Calculated properties

rhombohedral perovskite GaLaO$_{3}$
functional: PBE+D3
unit cell volume (hexagonal axes): 363.3 Å³
number of atoms in the cell: 30

monoclinic CrLiGe$_{2}$O$_{6}$ (C2/c)
functional: r2SCAN meta-GGA
unit cell volume: 445.3 Å³
number of atoms in the cell: 40

rock-salt CaSe
functional: optB88-vdW
cell volume: 210.3 Å³
number of formula units Z: 4

tetragonal AgCuBr$_{2}$ (P$\bar{4}$m2)
functional: DFT (PBEsol)
volume of the conventional unit cell: 100.2 Å³
number of atoms in the cell: 4

trigonal BSe (P$\bar{3}$m1)
functional: r²SCAN+D3(BJ)
conventional cell volume (4 atoms): 64.88 Å³

tetragonal BiGa (P4/nmm)
functional: PBE+D3(BJ)
volume of the conventional unit cell: 103.7 Å³
number of formula units Z: 2

tetragonal Zn$_{4}$Se$_{2}$STe (I$\bar{4}$2m)
functional: Stillinger-Weber (force field)
unit cell volume: 376.4 Å³
number of formula units Z: 2

AuIn2 (P63/mmc)
functional: DFT (PBEsol)
unit cell volume (6 atoms): 134.5 Å³

Er2Ru2Tl (Cmmm)
functional: r2SCAN meta-GGA
volume of the unit cell: 224.0 Å³
number of formula units Z: 2

tetragonal SnPb$_{3}$S$_{2}$Se$_{2}$ (P4/mmm)
functional: PET-OMat-S (machine-learned potential)
cell volume: 224.8 Å³
number of formula units Z: 1
volume per atom: 28.10 Å³

TaNb3P4 (Pm)
functional: MACE-MPA-0 (machine-learned potential)
unit-cell volume (8 atoms): 135.6 Å³

tetragonal In$_{3}$CuSb$_{2}$Te$_{2}$ (P$\bar{4}$m2)
functional: BEEF-vdW
volume of the unit cell (8 atoms): 278.5 Å³